Within PBEsol+DMFT at 600 K, paramagnetic, MgCdFe4O8 (space group R3m) (double counting: following, bands: pbesol, kelvin: 600) is found to have a PM-phase electronic gap within DMFT of 3.9 eV, a largest screened local moment along one axis from paramagnetic DMFT of 4.73 Bohr magnetons and a largest equal-time local moment along one axis in DMFT of 4.75 Bohr magnetons.